CHGNet 0.3.0+D3(BJ) (machine-learned potential) predicts that carbon dioxide (P4_2/mnm) has a unit cell volume (Z = 2) of 94.19 Å³ and a volume per atom of 15.70 Å³.
GGA-PBEsol predicts that MgHgSeTe (P3m1) has a unit cell volume of 368.6 Å³ and a number of atoms in the cell of 12.
GGA-PBEsol gives AgW (Pm-3m) a unit cell volume of 32.04 Å³, a number of formula units Z of 1 and a volume per atom of 16.02 Å³.
GGA-PBEsol gives Cd2AsI (I-42d) a cell volume V (16 atoms) of 526.4 Å³.
GGA-PBE gives antifluorite dilithium selenide a conventional cell volume of 216.7 Å³ and a number of formula units Z of 4.
GGA-PBE predicts that HfSiC2 (P-4m2) has a volume of the conventional unit cell of 52.89 Å³, a number of atoms in the cell of 4 and a volume per atom of 13.22 Å³.
HSE gives In3GaAs3Sb (Pm) a volume of the unit cell (8 atoms) of 229.5 Å³.
PET-OMat-S (machine-learned potential) gives LaNiBi (P6_3/mmc) a conventional cell volume of 150.8 Å³ and a number of atoms in the cell of 6.
r²SCAN predicts that BaCaHg2Bi4 (Imma) has a cell volume V of 1002 Å³, a number of formula units Z of 4 and a volume per atom of 31.30 Å³.
PET-OMAD-S (machine-learned potential) predicts that Nb6IrPt (Pm-3) has a unit cell volume (Z = 1) of 134.5 Å³.
DFT-LDA gives ZrNbGaC (P-6m2) a unit cell volume of 118.7 Å³, a number of formula units Z of 2 and a volume per atom of 14.83 Å³.
PBE+D3(BJ) gives Mo2SSe2Te (P-3m1) a unit cell volume (12 atoms) of 241.3 Å³.
r²SCAN predicts that HgZn5S6 (C222) has a cell volume (24 atoms) of 492.4 Å³.
GGA-PBEsol predicts that VAg2 (C2/m) has a unit cell volume (Z = 4) of 190.5 Å³.
r²SCAN gives Ag6SnF12 (R-3) a cell volume V (hexagonal axes, Z = 3) of 861.8 Å³.
r²SCAN predicts that rock-salt sodium bromide has a unit cell volume (Z = 4) of 209.4 Å³ and a volume per atom of 26.18 Å³.
r²SCAN gives ordered PbSi0.5Ge1.5 (Cm) a conventional cell volume of 333.6 Å³ and a number of atoms in the cell of 12.
r²SCAN predicts that SrEuO(BO3) (Pnma) has a unit cell volume (Z = 4) of 398.7 Å³.
r²SCAN gives Hf6Ni16Si7 (Fm-3m) a unit cell volume of 1451 Å³, a number of atoms in the cell of 116 and a volume per atom of 12.51 Å³.
optB88-vdW gives Ba2Pd2SiGe5 (Amm2) a cell volume (20 atoms) of 455.3 Å³ and a volume per atom of 22.77 Å³.
r²SCAN predicts that Nb2PtNi (P2_1/m) has a unit cell volume of 122.0 Å³ and a number of atoms in the cell of 8.
SevenNet-0 (machine-learned potential) predicts that Lu2Mn3Fe (R-3m) has a conventional cell volume (hexagonal axes) of 269.8 Å³ and a number of formula units Z of 3.
r²SCAN predicts that Zn5S2SeTe2 (I-4m2) has a unit cell volume (20 atoms) of 471.8 Å³.
r²SCAN+rVV10 gives Tl3CrS3 (P21/m) a cell volume V (14 atoms) of 334.9 Å³.